Computed values

AuBaGaLa in F-43m by HSE06 => volume of the unit cell 476.8 Å³, number of formula units Z 4
Cu3NbSeTe3 in R3m by r2SCAN => volume of the unit cell (hexagonal axes) 613.5 Å³, number of atoms in the cell 24
AsIn2P in P3m1 by PBE+D4 => volume of the unit cell (4 atoms) 109.1 Å³
rhombohedral BaO3Ti in R3m by PW91 => volume of the unit cell (hexagonal axes) 202.1 Å³, number of atoms in the cell 15